First-principles data

| Crystal | Space group | experiment | Functional | Bulk modulus K [GPa] |
|---|---|---|---|---|
| Rh5Sr2B4 | Cmmm | - | GGA-PBEsol | 158 |
| ScAuBa2O6 | Fm-3m | - | r2SCAN meta-GGA | 151 |
| C11H17NO2 | P21 | - | r²SCAN+rVV10 | 16 |
| Hf4InAlC2 | P-6m2 | - | r2SCAN meta-GGA | 142 |
| full-Heusler AlMnCo2 | - | - | r2SCAN meta-GGA | 198 |
| Nd3NaSiS7 | P63 | - | r2SCAN meta-GGA | 69 |
| Mo2CaO4 | Pnma | - | r²SCAN+U | 167 |
| Co5Fe4 | I4/mmm | - | r²SCAN+rVV10 | 206 |
| BiCoO5As | P-1 | - | r²SCAN+U | 69 |
| TiTaRh6 | P4/mmm | - | r2SCAN meta-GGA | 270 |
| PbAuAgO2 | C2/c | - | GGA-PBEsol | 54 |
| ScMgAgAl | F-43m | - | r2SCAN meta-GGA | 76 |
| C10H28Co2N2O18 | P-1 | - | r²SCAN+U+rVV10 | 29 |
| ordered W0.5Mo0.5O2 | Pmc21 | - | r²SCAN+U | 109 |
| SnIn2La | P4/mmm | - | r2SCAN meta-GGA | 56 |
| GaCuSc2 | Fm-3m | - | r2SCAN meta-GGA | 92 |
| Ag4Mg8Ba | I4/mmm | - | r2SCAN meta-GGA | 48 |
| cubic strontium chloride | - | bulk modulus = 36.81 GPa (fluorite, single crystal, 298 K, adiabatic, Hill average from single-crystal elastic constants, Brillouin scattering) | BLYP | 31 |
| Ga3PdSc4 | P4/mmm | - | r2SCAN meta-GGA | 92 |
| Al2SiSe | I-42d | - | r2SCAN meta-GGA | 65 |
| LaTiIr2Al | I-4m2 | - | r2SCAN meta-GGA | 141 |
| AlCu3Pt4 | I4/mmm | - | r2SCAN meta-GGA | 214 |
| VCdO3 | P21/c | - | r²SCAN+U | 205 |
| cattierite (cobalt disulfide) | - | bulk modulus = 118.3 GPa (cattierite, single crystal, linear P-V fit to 3.6 GPa, static compression) | PBE+U | 89 |